Computed values

Task: estimate the DFT-PBEsol result for Co4 Mo2 Ta1 Zr1 (space group #115).
Answer: cell volume V (Z = 1) 107.3 Å³

Q: What does DFT-PBE give for Ba2 Ca3 O11 Y4 (space group #12)?
A: The cell volume V is 622.8 Å³, the number of formula units Z is 2 and the volume per atom is 15.57 Å³.

Q: What does DFT-r2SCAN give for Co1 Mn11 N1 P23 (space group #1)?
A: The cell volume V is 482.8 Å³ and the number of atoms in the cell is 36.

Task: estimate the r2SCAN+rVV10 result for Fe1 I1 Te1 (space group #24).
Answer: cell volume V (12 atoms) 401.6 Å³

Q: What does DFT-r2SCAN give for Zr4PtGa3 (space group Amm2)?
A: The cell volume V (16 atoms) is 307.5 Å³.

Q: What does PET-MAD-S 1.6 (machine-learned potential) give for indium bismuthide (space group #194)?
A: The cell volume V (4 atoms) is 125.2 Å³.

Q: What does DFT-HSE06 give for Ag1 Ge1 La3 S7 (space group #173)?
A: The cell volume V is 557.0 Å³, the number of formula units Z is 2 and the volume per atom is 23.21 Å³.

Q: What does DFT-r2SCAN give for Ag3Ni3TeO8 (space group C2/m)?
A: The cell volume V (30 atoms) is 360.9 Å³ and the volume per atom is 12.03 Å³.

Q: What does DFT-PBE give for Ag1 Mn1 O6 Te1 (space group #5)?
A: The cell volume V (18 atoms) is 222.7 Å³.

Task: estimate the DFT-r2SCAN result for alumina (space group #58).
Answer: cell volume V (20 atoms) 204.4 Å³

Task: estimate the PET-OMat-S (machine-learned potential) result for Ni2 Pd1 Sn1 (space group #123).
Answer: cell volume V 56.66 Å³, number of atoms in the cell 4 and volume per atom 14.16 Å³

Q: What does DFT-r2SCAN give for Nb5 Rh1 Ta6 (space group #71)?
A: The cell volume V (Z = 2) is 421.4 Å³ and the volume per atom is 17.56 Å³.

Q: What does DFT-r2SCAN give for Co9 Hf2 Y1 (space group #166)?
A: The cell volume V (hexagonal axes, 36 atoms) is 487.1 Å³ and the volume per atom is 13.53 Å³.

Task: estimate the DFT-r2SCAN result for O14 Sr1 Ta8 (space group #55).
Answer: cell volume V 564.9 Å³ and number of formula units Z 2

Task: estimate the DFT-r2SCAN result for Be4 Cr1 Ti1 (space group #164).
Answer: cell volume V (Z = 2) 124.0 Å³ and volume per atom 10.33 Å³

Q: What does DFT-PBEsol give for Ni11 Sb1 (space group #164)?
A: The cell volume V is 133.0 Å³ and the number of atoms in the cell is 12.